- Li₂ClF (P4/mmm): DFT (r2SCAN) cell volume 51.43 Å³, number of formula units Z 1
- chalcopyrite-type CuPN₂: DFT (r2SCAN) volume of the conventional unit cell 152.6 Å³, number of formula units Z 4
- Mn₂BeAl (Fm3̄m): DFT (r2SCAN) conventional cell volume (Z = 4) 183.0 Å³, volume per atom 11.44 Å³
- PbCaZr2O6 (P4/mmm): MACE-MPA-0 (machine-learned potential) cell volume V 146.4 Å³, number of atoms in the cell 10
- Hg2BiBr (R-3m): DFT (r2SCAN) cell volume V (hexagonal axes) 362.9 Å³, number of atoms in the cell 12
- Ca₅MgTe₅S (Cm): DFT (PBEsol) unit cell volume (Z = 2) 693.7 Å³
- SrMgPd6 (P4/mmm): DFT (LDA) unit cell volume 127.6 Å³, number of formula units Z 1, volume per atom 15.95 Å³
- RbCrPuO₆ (P2₁): DFT (r2SCAN) unit cell volume 672.5 Å³, number of atoms in the cell 36